Simulation summary

We ran r²SCAN+D4 on S3 Sb3 Se1 (P1̄) and found that its formation energy is -0.2 eV per atom. We ran r²SCAN+SOC on InGaSbAs (Cc) and found that its formation energy is -0.3 eV per atom. When Zr6SiAs2 (P-62m) is calculated with DFT (r2SCAN), the formation energy is -1.0 eV per atom. We ran DFT (r2SCAN) on MgZr3Zn4 (I4/mmm) and found that its formation energy is -0.3 eV per atom. We ran DFT (r2SCAN) on intermetallic CrNi₆Pd (P4/mmm) and found that its formation energy is 0.0 eV per atom. We ran r²SCAN+U on the potassium copper fluoride K₃Cu₂F₇ (I4/mmm) and found that its formation energy is -2.5 eV per atom. When C1 N1 (P6₃mc) is calculated with RPA@r²SCAN, the formation energy is 2.2 eV per atom. We ran DFT (PBEsol) on Mo2CrTaN4 (P-3m1) and found that its formation energy is -0.7 eV per atom. When intermetallic AgSn₂Bi (P2₁/m) is calculated with DFT (r2SCAN) (remark: doubtful: it includes the strain energy of another functional's geometry), the formation energy is 0.2 eV per atom. When the tantalum titanium carbide TaTi₅C₆ (P3̄m1) is calculated with hybrid DFT (HSE06) (remark: doubtful: it includes the strain energy of another functional's geometry), the formation energy is -1.0 eV per atom. We ran r²SCAN+rVV10 on La2 S1 Te2 (R3̄m) (remark: doubtful: it includes the strain energy of another functional's geometry) and found that its formation energy is -1.9 eV per atom. When intermetallic Sc₂Co₂Ni₁₅ (R3̄m) is calculated with DFT (r2SCAN), the formation energy is -0.1 eV per atom. We ran DFT (r2SCAN) on CaPt2Al3 (P6/mmm) and found that its formation energy is -1.0 eV per atom. When intermetallic TiPtCuAl (F4̄3m) is calculated with MS2 (remark: doubtful: it includes the strain energy of another functional's geometry), the formation energy is -0.7 eV per atom. We ran DFT (r2SCAN) on intermetallic Sc₂Pd₂In (Immm) and found that its formation energy is -0.8 eV per atom. We ran RPA@r²SCAN on Rb3SF (Pm-3m) and found that its formation energy is -1.9 eV per atom. When intermetallic MnGa (Pmma) is calculated with DFT (r2SCAN), the formation energy is -0.2 eV per atom. When the barium zinc silicide Ba₂ZnSi (P2₁/m) is calculated with DFT (r2SCAN), the formation energy is -0.3 eV per atom. We ran rMS-RPBEl on intermetallic ZrWFe₂ (P4/mmm) and found that its formation energy is 0.0 eV per atom. When Bi3 Cd3 Ga1 In2 S3 (Cm) is calculated with MACE-MPA-0 (machine-learned potential), the formation energy is -0.3 eV per atom. We ran DFT (r2SCAN) on As12 Cd3 Ge1 Sn5 Zn3 (P1) and found that its formation energy is -0.2 eV per atom. We ran vdW-DF-cx on Ge1 S2 Se2 Si1 (C2) (remark: doubtful: it includes the strain energy of another functional's geometry) and found that its formation energy is -0.4 eV per atom. We ran r²SCAN+rVV10 on NiCu2GeP4 (Cm) and found that its formation energy is -0.1 eV per atom. We ran r²SCAN+rVV10 on the gallium selenide GaSe₂ (P1̄) and found that its formation energy is -0.5 eV per atom. We ran DFT (r2SCAN) on the potassium barium niobium oxide K₄BaNb₅O₁₅ (P4/mmm) and found that its formation energy is -2.9 eV per atom. When I1 La1 Se1 (Pmmn) is calculated with DFT (r2SCAN), the formation energy is -2.1 eV per atom. We ran DFT (LDA) on intermetallic TiNi₂Cu (P4/mmm) (remark: doubtful: it includes the strain energy of another functional's geometry) and found that its formation energy is -0.3 eV per atom. We ran DFT (r2SCAN) on the rhodium copper indium boride Rh₂CuInB (P4/mmm) and found that its formation energy is -0.3 eV per atom. When the lead tin tantalum oxide Pb₂SnTa₄O₁₃ (Cm) is calculated with DFT (PBEsol), the formation energy is -2.5 eV per atom. When ordered Mg₀.₂₅Hg₀.₇₅O (Pmmm) is calculated with DFT (r2SCAN), the formation energy is -0.9 eV per atom. When the thallium uranium titanium sulfide Tl₃U₃TiS₈ (R3̄m) is calculated with r²SCAN+rVV10, the formation energy is -1.4 eV per atom. When RuTeSe (Pmn21) is calculated with DFT (PBEsol), the formation energy is -0.4 eV per atom.